{"formula": "AlGaCuHf", "sg": "Pmmm, #47", "xc": "PET-OMAD-S (machine-learned potential)", "conventional cell volume [Å³]": 61.96, "number of formula units Z": 1}
{"formula": "Ca(ClO₂)₂ (calcium chlorite)", "sg": "P-1, #2", "xc": "r2SCAN+rVV10", "conventional cell volume (7 atoms) [Å³]": 99.19, "volume per atom [Å³]": 14.17}
{"formula": "Al₂S₃ (aluminium sulphide)", "sg": "I4₁md, #109", "xc": "HSE06", "conventional cell volume [Å³]": 480.9, "number of atoms in the cell": 20}
{"formula": "CdTmCsTe₃", "sg": "Cmcm, #63", "xc": "r2SCAN", "conventional cell volume (24 atoms) [Å³]": 905.3}
{"formula": "La₂PTe", "sg": "R3m, #160", "xc": "PET-OMat-S (machine-learned potential)", "conventional cell volume (hexagonal axes) [Å³]": 370.1, "number of formula units Z": 3, "volume per atom [Å³]": 30.85}
{"formula": "Li2LuScTe4", "sg": "P-3m1", "xc": "r2SCAN+rVV10", "conventional cell volume (Z = 1) [Å³]": 210.7}
{"formula": "CaF2-type nickel disilicide", "xc": "PBEsol", "conventional cell volume [Å³]": 157.5, "number of atoms in the cell": 12}
{"formula": "Mn3Cu2Zn3", "sg": "Immm", "xc": "PET-OMat-S (machine-learned potential)", "conventional cell volume [Å³]": 211.3, "number of formula units Z": 2}